## cobalt disilicide (110) deposited on strontium oxide (100)
r2SCAN+rVV10 with HSE06 band edges results
remark: this method failed a lab check: a barrier's change between two metals on one substrate
n-type SBH: 2.37 eV
p-type SBH: 2.41 eV

## Y8HfN8F2 [R-3m, #166]
r2SCAN+rVV10 results
bulk modulus K: 146 GPa

## PdSn [Pnma, #62], (110) surface plane, 6.6 Å film
DFT-r2SCAN results
γ_surf: 1.16 J/m2

## Ba6As2NBr3 [C2/m]
r2SCAN+rVV10 results
N 2p PDOS per atom integrated over occupied states: 4.8
N 2p-band center vs. VBM (occupied states): -0.36 eV
Br 4p PDOS per atom integrated over occupied states: 5.7
Br 4p-band center vs. VBM (occupied states): -4.17 eV

## aluminum monoselenide [P63mc, #186]
r2SCAN+rVV10 and r2SCAN results
largest longitudinal piezoelectric stress constant: 0.01 C/m2
max. longitudinal piezo coefficient d: 0.3 pC/N
largest shear component of the piezoelectric strain tensor: 0.8 pC/N
magnitude of the piezoelectric charge constant under hydrostatic pressure: 0.0 pC/N
maximum longitudinal piezoelectric voltage coefficient: 4.7 mV m/N
highest thickness coupling coefficient k_t²: 0.0 %

## EuBi2O4Br [P4/mmm]
DFT-r2SCAN results
E_form: -1.96 eV/atom

## ZrNiCu [Cmcm, #63], interchange of one Cu atom and one Ni atom, charge: 0
DFT-r2SCAN results
swap energy ΔE_swap for two nearby atoms: 0.44 eV

## Nb3Au2 [I4/mmm], -1.5% uniaxial strain along [100]
DFT-r2SCAN results
DOS within ~0.2 eV of EF: 0.654 states/eV per atom
energy relative to the unstrained structure: 1.915 meV/atom
uniaxial stress σ (positive in tension): -2.105 GPa

## LaPt2(110) deposited on beryllium telluride (110)
r2SCAN+rVV10 with HSE06 band edges results
remark: this method failed a lab check: a barrier's change between two metals on one substrate
n-type SBH: 1.65 eV
p-type SBH: 0.734 eV

## ZrPt3S8 [P-3m1]
rVV10 results
lowest optical-branch frequency at the BZ center (negative for an imaginary mode): 24.14 cm-1

## V5AlC2 [Immm, #71]
DFT-r2SCAN results
imaginary part of the dielectric constant due to interband transitions at 0.5 eV: 72
imaginary part of the dielectric constant due to interband transitions at 0.75 eV: 58
imaginary part of the dielectric constant due to interband transitions at 1 eV: 39
imaginary part of the dielectric constant due to interband transitions at 1.25 eV: 32
imaginary part of the dielectric constant due to interband transitions at 1.5 eV: 26
imaginary part of the dielectric constant due to interband transitions at 2 eV: 24

## SnGe(PO4)2 [C2/m], holes
HSE06 + SOC results
peak relaxation-time-normalized power factor at 300 K: 16 ×10¹⁰ W/(m K² s)
peak relaxation-time-normalized power factor at 600 K: 29 ×10¹⁰ W/(m K² s)
peak relaxation-time-normalized power factor at 900 K: 35 ×10¹⁰ W/(m K² s)